Computed values

filled skutterudite LaFe₄Sb₁₂ / r²SCAN0 / ΔH_f -0.06 eV atom⁻¹
triclinic Ba₃SrCa₂W₂O₁₂ (No. 1), electron transport / HSE06 + SOC / peak τ-scaled power factor σS²/τ at 300 K 17 ×10¹⁰ W/(m K² s) / peak τ-scaled power factor σS²/τ at 600 K 34 ×10¹⁰ W/(m K² s) / peak τ-scaled power factor σS²/τ at 900 K 41 ×10¹⁰ W/(m K² s)
monoclinic NaFePtO₄ (No. 10), temperature: 300 / Boltzmann equation in PET-OMat, on a structure that the potential relaxed and DFT didn't / relative weight of the Wigner coherence term in κ_lat at 300 K (BTE with an ML interatomic potential) 1.88 % / 4ph share of the total scattering rate of heat-carrying phonons at 300 K (phonon BTE with an ML potential) 9.4 % / cutoff MFP giving half of the total lattice thermal conductivity at 300 K by the BTE with a machine-learned force field 31.6 nm / lattice thermal conductivity along the a axis at 300 K from the Boltzmann transport equation with a machine learning interatomic potential 9.33 W/m·K / MLIP-BTE κ_l ∥ b at 300 K 20.82 W/m·K / c-axis lattice thermal conductivity at 300 K from the Boltzmann transport equation with a machine-learned potential 2.57 W/m·K
monoclinic Sc₆SnSi₂Se₃ (No. 12) / r²SCAN / reflectance (λ = 450 nm) 38 % / reflectance (λ = 550 nm) 42 % / reflectance (λ = 633 nm) 43 % / reflectance (λ = 650 nm) 43 %
RbNa2ScCl6 (C2) / r²SCAN+rVV10 / shear modulus 8 GPa / E-modulus 20 GPa
cubic MgMnRhPt (No. 216) / r²SCAN / saturation magnetisation μ_0M_s 0.91 T / spin polarization at E_F -4 %
monoclinic Pt₂AuZn₆ (No. 12) / r²SCAN / DOS at E_F with SOC 0.24 per eV per atom
orthorhombic BaLa₂S₄ (No. 62) / r²SCAN+rVV10 / mean Ba on-site force constant 72 N/m / mean La on-site force constant 127 N/m / mean S on-site force constant 84 N/m
trigonal Hg₃GeO₂F₆ (No. 164) / r²SCAN+rVV10 / V_zz(Ge) 0.60 ×10²¹ V/m² / η_Q(Ge) 0.00 / Ge quadrupolar coupling constant C_Q (absolute value) 2.83 MHz / highest nuclear quadrupole resonance frequency of germanium 0.471 MHz / V_zz(O) -10.7 ×10²¹ V/m² / η_Q(O) 0.00
La4PN2Te2 (C2/m) / HSE06 / calculated direct gap E_g^dir 0.78 eV / calculated SOC-corrected band gap 0.71 eV
tetragonal Ag₄SiO₄ (No. 86), Ag self-interstitial, μ_i fixed by the host's decomposition phases / r²SCAN with HSE06 band edges / charge-state 0 formation energy (E_F at the VB maximum) 2.26 eV
Ag2HgSnSeS3 (Cm), holes / r²SCAN + SOC (remark: The undoped crystal's own electrons and holes change the coefficient by 10 μV/K or more up to 10¹⁸ per cm³ at 300 K, up to 10¹⁹ at 600 K and up to 10²⁰ at 900 K, and the second set's often at heavier doping and lower temperature too. Those values, of which some even have their sign reversed, hang on the gap, and on giving electrons and holes the same relaxation time. r2SCAN usually makes a gap too narrow. HSE06 gives these bands a gap of 0.83 eV) / thermoelectric power (TEP) at 900 K with doping of 1e+18 per cubic centimetre -92 μV/K / thermoelectric power (TEP) at 900 K with doping of 1e+19 per cubic centimetre -6 μV/K / thermoelectric power (TEP) at 900 K with doping of 1e+20 per cubic centimetre 304 μV/K / thermoelectric power (TEP) at 900 K with doping of 1e+21 per cubic centimetre 170 μV/K
hexagonal KSb₄O₆I (No. 191) / r²SCAN / splitting of the top two valence bands 0.65 eV
monoclinic PdSnAs₂ (No. 12) / r²SCAN / interband contribution to ε_2 at 3 eV 20 / interband contribution to ε_2 at 5 eV 7.0
BaYAgSe3 (P21/m) / r²SCAN+rVV10 / formation energy relative to the convex hull 8 meV atom⁻¹ / atomisation energy per atom 4.78 eV atom⁻¹ / crystallographic density D_x 5.73 g/cm^3
tetragonal LaScP (No. 129) / r²SCAN / Drude plasma frequency 2.16 eV / Fermi-surface rms average of v_F 3.35 ×10⁵ m/s / ρ_0 × λ 38.8 ×10⁻¹⁶ Ω m² / minimum unscreened plasma frequency 1.89 eV / max. plasma freq. 2.28 eV / figure of merit ρλ along the optimal transport axis 35.0 ×10⁻¹⁶ Ω m²
monoclinic Ag₂ZrTe₃ (No. 12) / r²SCAN+rVV10 shifted to the HSE06 gap / index of refraction along b at a wavelength of 589 nm 3.68 / refractive index (589 nm, 45° from c) 3.78 / refractive index n at 42° from [100] (λ = 589 nm) 4.32
monoclinic Rb₂BaAs₂O₆ (No. 12) / r²SCAN shifted to the HSE06 gap / direct-transition absorption onset at α = 1 × 10⁴ cm⁻¹ 5.24 eV / calculated onset–gap separation (E_onset − E_gap) 0.00 eV / direct-transition absorption onset at α = 10 × 10⁴ cm⁻¹ 5.37 eV / α_dir(589 nm) 0.00 per μm / limiting efficiency of a 0.5-micrometre-thick solar cell based on the direct absorption spectrum 0.0 %
rhombohedral AgIn₁₂Ga₆ (No. 148) / r²SCAN / V_zz(Ag) 7.84 ×10²¹ V/m² / η_Q(Ag) 0.00 / V_zz(Ga) 1.95 ×10²¹ V/m² / η_Q(Ga) 0.72 / Ga quadrupolar coupling constant C_Q (absolute value) 8.04 MHz / highest nuclear quadrupole resonance frequency of gallium 4.36 MHz
cubic U₃ReO₁₂ (No. 229), (110) biaxial strain, ε = +1.5% / PBEsol / maximum spin magnetic moment on a single atom 0.151 μB / strain energy per atom 5.029 meV atom⁻¹ / average in-plane stress (tensile positive) 3.061 GPa
emplectite BiCuS₂ / r²SCAN + SOC (remark: The undoped crystal's own electrons and holes change the coefficient by 10 μV/K or more up to 10¹⁹ per cm³ at 600 K and up to 10²⁰ at 900 K, and the second set's often at heavier doping and lower temperature too. Those values, of which some even have their sign reversed, hang on the gap, and on giving electrons and holes the same relaxation time. r2SCAN usually makes a gap too narrow) / intrinsic σ/τ at 300 K 7.3e-05 ×10¹⁸ per Ω m s / intrinsic σ/τ at 600 K 0.049 ×10¹⁸ per Ω m s / intrinsic σ/τ at 900 K 0.56 ×10¹⁸ per Ω m s
Pbam Ca2SnO4(010) on Fm-3m ThO2(111) / r²SCAN+rVV10 with HSE06 band edges / hole barrier from Ca₂SnO₄ into ThO₂ 0.0697 eV / electron barrier from ThO₂ into Ca₂SnO₄ -1.49 eV
orthorhombic TaGa (No. 62) / r²SCAN / ΔH_f -0.25 eV atom⁻¹
orthorhombic TaWO₅ (No. 32) / r²SCAN+U / magnetic moment per atom 0.00 μB per atom